Calculated properties

At the r2SCAN level, CuGe₄Pd₃Sr₂ (P4̄m2, no. 115) shows a bare plasma frequency ωpl of 4.87 eV, a root-mean-square Fermi velocity of 6.39 ×10⁵ m/s, a ρ·λ of 13.9 ×10⁻¹⁶ Ω m², a minimum unscreened plasma frequency of 3.23 eV, a maximum plasma frequency of 5.51 eV and a best-axis ρλ of 10.6 ×10⁻¹⁶ Ω m². At the r2SCAN level, GeSe₃Si₂Y₆ (C2/m, no. 12) shows a bare plasma frequency ωpl of 2.03 eV, a root-mean-square Fermi velocity of 5.36 ×10⁵ m/s, a ρ·λ of 66.6 ×10⁻¹⁶ Ω m², a minimum unscreened plasma frequency of 1.80 eV, a maximum plasma frequency of 2.17 eV and a best-axis ρλ of 58.7 ×10⁻¹⁶ Ω m². At the r2SCAN level, Ag₃MgY₄ (Pmmm, no. 47) shows a bare plasma frequency ωpl of 3.38 eV, a root-mean-square Fermi velocity of 3.78 ×10⁵ m/s, a ρ·λ of 18.3 ×10⁻¹⁶ Ω m², a minimum unscreened plasma frequency of 2.98 eV, a maximum plasma frequency of 4.00 eV and a best-axis ρλ of 13.5 ×10⁻¹⁶ Ω m². According to r2SCAN, HfN₆Na₃U₂ (C2/m, no. 12) has a bare plasma frequency ωpl of 0.34 eV, a root-mean-square Fermi velocity of 0.97 ×10⁵ m/s, a ρ·λ of 411 ×10⁻¹⁶ Ω m², a minimum unscreened plasma frequency of 0.03 eV, a maximum plasma frequency of 0.42 eV and a best-axis ρλ of 275 ×10⁻¹⁶ Ω m². At the r2SCAN level, AlPt₅Sc₂ (Pbam, no. 55) shows a bare plasma frequency ωpl of 2.93 eV, a root-mean-square Fermi velocity of 2.84 ×10⁵ m/s, a ρ·λ of 18.9 ×10⁻¹⁶ Ω m², a minimum unscreened plasma frequency of 2.56 eV, a maximum plasma frequency of 3.37 eV and a best-axis ρλ of 15.6 ×10⁻¹⁶ Ω m². According to r2SCAN, Al₂Cu₃La (Cmmm, no. 65) has a bare plasma frequency ωpl of 4.96 eV, a root-mean-square Fermi velocity of 6.24 ×10⁵ m/s, a ρ·λ of 13.1 ×10⁻¹⁶ Ω m², a minimum unscreened plasma frequency of 4.60 eV, a maximum plasma frequency of 5.41 eV and a best-axis ρλ of 10.9 ×10⁻¹⁶ Ω m². According to r2SCAN, Hf5Ru6Sn (Immm) has a bare plasma frequency ωpl of 1.30 eV, a root-mean-square Fermi velocity of 3.85 ×10⁵ m/s, a ρ·λ of 120 ×10⁻¹⁶ Ω m², a minimum unscreened plasma frequency of 1.01 eV, a maximum plasma frequency of 1.47 eV and a best-axis ρλ of 99.4 ×10⁻¹⁶ Ω m². At the r2SCAN level, Ca₂Ge₂InPd₅ (P4/mbm, no. 127) shows a bare plasma frequency ωpl of 3.80 eV, a root-mean-square Fermi velocity of 5.27 ×10⁵ m/s, a ρ·λ of 20.2 ×10⁻¹⁶ Ω m², a minimum unscreened plasma frequency of 2.98 eV, a maximum plasma frequency of 5.06 eV and a best-axis ρλ of 13.4 ×10⁻¹⁶ Ω m². At the r2SCAN level, InNZr₃ (C2/m, no. 12) shows a bare plasma frequency ωpl of 2.03 eV, a root-mean-square Fermi velocity of 2.82 ×10⁵ m/s, a ρ·λ of 36.6 ×10⁻¹⁶ Ω m², a minimum unscreened plasma frequency of 1.80 eV, a maximum plasma frequency of 2.37 eV and a best-axis ρλ of 28.7 ×10⁻¹⁶ Ω m². According to r2SCAN, PtRhRu₄ (C2/m, no. 12) has a bare plasma frequency ωpl of 6.98 eV, a root-mean-square Fermi velocity of 5.29 ×10⁵ m/s, a ρ·λ of 5.94 ×10⁻¹⁶ Ω m², a minimum unscreened plasma frequency of 6.32 eV, a maximum plasma frequency of 8.01 eV and a best-axis ρλ of 4.64 ×10⁻¹⁶ Ω m². According to r2SCAN, Ca5Rh2Sn (I4/mcm) has a bare plasma frequency ωpl of 1.51 eV, a root-mean-square Fermi velocity of 2.49 ×10⁵ m/s, a ρ·λ of 61.4 ×10⁻¹⁶ Ω m², a minimum unscreened plasma frequency of 0.96 eV, a maximum plasma frequency of 1.72 eV and a best-axis ρλ of 47.0 ×10⁻¹⁶ Ω m². According to r2SCAN, Ag₂La₇Ru₂ (Cmmm, no. 65) has a bare plasma frequency ωpl of 2.55 eV, a root-mean-square Fermi velocity of 2.82 ×10⁵ m/s, a ρ·λ of 23.3 ×10⁻¹⁶ Ω m², a minimum unscreened plasma frequency of 2.37 eV, a maximum plasma frequency of 2.79 eV and a best-axis ρλ of 19.9 ×10⁻¹⁶ Ω m². According to r2SCAN, BaGaIn₄ (Cmcm, no. 63) has a bare plasma frequency ωpl of 4.58 eV, a root-mean-square Fermi velocity of 7.07 ×10⁵ m/s, a ρ·λ of 18.1 ×10⁻¹⁶ Ω m², a minimum unscreened plasma frequency of 4.14 eV, a maximum plasma frequency of 4.88 eV and a best-axis ρλ of 16.9 ×10⁻¹⁶ Ω m². At the r2SCAN level, Eu₂O₇Si₂Zn (P4̄2₁m, no. 113) shows a bare plasma frequency ωpl of 0.35 eV, a root-mean-square Fermi velocity of 1.38 ×10⁵ m/s, a minimum unscreened plasma frequency of 0.33 eV, a maximum plasma frequency of 0.36 eV and a transport spin polarization Pt of 99 %. According to r2SCAN, Y2RhCuAl4 (Amm2) has a bare plasma frequency ωpl of 3.60 eV, a root-mean-square Fermi velocity of 4.82 ×10⁵ m/s, a ρ·λ of 19.9 ×10⁻¹⁶ Ω m², a minimum unscreened plasma frequency of 2.52 eV, a maximum plasma frequency of 4.74 eV and a best-axis ρλ of 11.9 ×10⁻¹⁶ Ω m². According to r2SCAN, CoHfMgRh (P4mm, no. 99) has a bare plasma frequency ωpl of 2.57 eV, a root-mean-square Fermi velocity of 3.37 ×10⁵ m/s, a ρ·λ of 27.6 ×10⁻¹⁶ Ω m², a minimum unscreened plasma frequency of 1.52 eV, a maximum plasma frequency of 2.96 eV and a best-axis ρλ of 21.4 ×10⁻¹⁶ Ω m². According to r2SCAN+rVV10, Tl3Mn2HfTe6 (C2/m) has a bare plasma frequency ωpl of 1.99 eV, a root-mean-square Fermi velocity of 3.86 ×10⁵ m/s, a ρ·λ of 53.7 ×10⁻¹⁶ Ω m², a minimum unscreened plasma frequency of 1.81 eV, a maximum plasma frequency of 2.24 eV and a best-axis ρλ of 45.1 ×10⁻¹⁶ Ω m². At the r2SCAN level, Fe₂GeRu (Pmmm, no. 47) shows a bare plasma frequency ωpl of 3.90 eV, a root-mean-square Fermi velocity of 4.06 ×10⁵ m/s, a ρ·λ of 14.6 ×10⁻¹⁶ Ω m², a minimum unscreened plasma frequency of 1.20 eV, a maximum plasma frequency of 4.99 eV and a best-axis ρλ of 10.1 ×10⁻¹⁶ Ω m². At the r2SCAN level, Cs₂F₅Pb (Immm, no. 71) shows a bare plasma frequency ωpl of 1.52 eV, a root-mean-square Fermi velocity of 3.94 ×10⁵ m/s, a ρ·λ of 83.4 ×10⁻¹⁶ Ω m², a minimum unscreened plasma frequency of 0.06 eV, a maximum plasma frequency of 2.64 eV and a best-axis ρλ of 27.9 ×10⁻¹⁶ Ω m². According to r2SCAN, Er2AlSi2 (Immm) has a bare plasma frequency ωpl of 4.17 eV, a root-mean-square Fermi velocity of 5.34 ×10⁵ m/s, a ρ·λ of 16.9 ×10⁻¹⁶ Ω m², a minimum unscreened plasma frequency of 3.23 eV, a maximum plasma frequency of 5.26 eV and a best-axis ρλ of 11.3 ×10⁻¹⁶ Ω m². At the r2SCAN level, Au₄CuMg₅ (P4/mmm, no. 123) shows a bare plasma frequency ωpl of 8.11 eV, a root-mean-square Fermi velocity of 12.7 ×10⁵ m/s, a ρ·λ of 9.77 ×10⁻¹⁶ Ω m², a minimum unscreened plasma frequency of 8.00 eV, a maximum plasma frequency of 8.17 eV and a best-axis ρλ of 9.47 ×10⁻¹⁶ Ω m². According to r2SCAN+rVV10, S₂Te₄Zr₃ (P3m1, no. 156) has a bare plasma frequency ωpl of 1.55 eV, a root-mean-square Fermi velocity of 4.68 ×10⁵ m/s, a ρ·λ of 106 ×10⁻¹⁶ Ω m², a minimum unscreened plasma frequency of 0.12 eV, a maximum plasma frequency of 1.90 eV and a best-axis ρλ of 70.6 ×10⁻¹⁶ Ω m². At the r2SCAN+U+rVV10 level, AgBr₆MnTl (P312, no. 149) shows a bare plasma frequency ωpl of 0.76 eV, a root-mean-square Fermi velocity of 2.48 ×10⁵ m/s, a ρ·λ of 298 ×10⁻¹⁶ Ω m², a minimum unscreened plasma frequency of 0.75 eV, a maximum plasma frequency of 0.79 eV and a best-axis ρλ of 275 ×10⁻¹⁶ Ω m². According to r2SCAN+rVV10, As₃La₆S₂Te (C2/m, no. 12) has a bare plasma frequency ωpl of 3.68 eV, a root-mean-square Fermi velocity of 6.25 ×10⁵ m/s, a ρ·λ of 23.8 ×10⁻¹⁶ Ω m², a minimum unscreened plasma frequency of 3.48 eV, a maximum plasma frequency of 4.01 eV and a best-axis ρλ of 21.1 ×10⁻¹⁶ Ω m². At the r2SCAN level, InPt₂Zr₂ (P4/mbm, no. 127) shows a bare plasma frequency ωpl of 4.21 eV, a root-mean-square Fermi velocity of 5.56 ×10⁵ m/s, a ρ·λ of 16.3 ×10⁻¹⁶ Ω m², a minimum unscreened plasma frequency of 2.78 eV, a maximum plasma frequency of 6.14 eV and a best-axis ρλ of 8.32 ×10⁻¹⁶ Ω m². At the r2SCAN level, CrHfSi (P6̄2m, no. 189) shows a bare plasma frequency ωpl of 2.93 eV, a root-mean-square Fermi velocity of 3.97 ×10⁵ m/s, a ρ·λ of 23.4 ×10⁻¹⁶ Ω m², a minimum unscreened plasma frequency of 1.55 eV, a maximum plasma frequency of 4.58 eV and a best-axis ρλ of 9.81 ×10⁻¹⁶ Ω m². At the r2SCAN level, B₅MgNi₁₂ (Immm, no. 71) shows a bare plasma frequency ωpl of 2.26 eV, a root-mean-square Fermi velocity of 2.07 ×10⁵ m/s, a ρ·λ of 22.0 ×10⁻¹⁶ Ω m², a minimum unscreened plasma frequency of 1.98 eV, a maximum plasma frequency of 2.42 eV and a best-axis ρλ of 19.5 ×10⁻¹⁶ Ω m². At the r2SCAN level, AuInPt₂ (Pmmm, no. 47) shows a bare plasma frequency ωpl of 6.33 eV, a root-mean-square Fermi velocity of 10.5 ×10⁵ m/s, a ρ·λ of 13.2 ×10⁻¹⁶ Ω m², a minimum unscreened plasma frequency of 5.17 eV, a maximum plasma frequency of 7.38 eV and a best-axis ρλ of 10.1 ×10⁻¹⁶ Ω m². At the r2SCAN level, Co₅Fe₃ (C2, no. 5) shows a bare plasma frequency ωpl of 7.06 eV, a root-mean-square Fermi velocity of 6.22 ×10⁵ m/s, a ρ·λ of 7.93 ×10⁻¹⁶ Ω m², a minimum unscreened plasma frequency of 6.98 eV, a maximum plasma frequency of 7.19 eV and a best-axis ρλ of 7.36 ×10⁻¹⁶ Ω m². At the r2SCAN+rVV10 level, S₅Sr₄Y (I4/m, no. 87) shows a bare plasma frequency ωpl of 2.78 eV, a root-mean-square Fermi velocity of 5.63 ×10⁵ m/s, a ρ·λ of 37.0 ×10⁻¹⁶ Ω m², a minimum unscreened plasma frequency of 2.60 eV, a maximum plasma frequency of 3.11 eV and a best-axis ρλ of 30.4 ×10⁻¹⁶ Ω m². According to r2SCAN, ZnZr₂ (I4/mmm, no. 139) has a bare plasma frequency ωpl of 4.05 eV, a root-mean-square Fermi velocity of 3.71 ×10⁵ m/s, a ρ·λ of 12.0 ×10⁻¹⁶ Ω m², a minimum unscreened plasma frequency of 3.33 eV, a maximum plasma frequency of 4.37 eV and a best-axis ρλ of 10.5 ×10⁻¹⁶ Ω m². According to r2SCAN, CuZn₅ (Pmma, no. 51) has a bare plasma frequency ωpl of 7.93 eV, a root-mean-square Fermi velocity of 13.5 ×10⁵ m/s, a ρ·λ of 11.0 ×10⁻¹⁶ Ω m², a minimum unscreened plasma frequency of 7.73 eV, a maximum plasma frequency of 8.05 eV and a best-axis ρλ of 10.6 ×10⁻¹⁶ Ω m².